Computed values

## EuF$_3$ (europium(III) fluoride) (Pnma)
optB86b-vdW results
total spin moment: 6.0 μB/formula unit

## PrVO$_2$S (P4/mmm)
PBE results
remark: another spin order may be lower
total spin moment: 3.72 μB/formula unit

## lithium cadmium cobalt fluoride (Li$_2$CdCoF$_7$) (Ima2)
PBE+U results
total spin moment: 0.00 μB/formula unit

## Fe$_2$Co$_2$PtNi intermetallic (P4/mmm)
PBEsol results
remark: another spin order may be lower
net magnetisation per formula unit: 10.26 Bohr magnetons

## CrB-type NdGa
r2SCAN+rVV10 results
remark: 4f moments left out; the magnetic order is undecided
magnetic moment per formula unit: 0.29 μB

## MoO(SO$_4$) (P-1)
r2SCAN+U results
total magnetic moment: 0.00 μB per formula unit

## Ni9ZnSb2 (P4/mmm)
vdW-DF2 results
total magnetic moment per formula unit: 0.39 μB

## strontium iron titanium oxide (Sr$_2$Fe$_2$Ti$_4$O$_{13}$) (C2/m)
PBE+U results
net magnetic moment: 0.00 μB/formula unit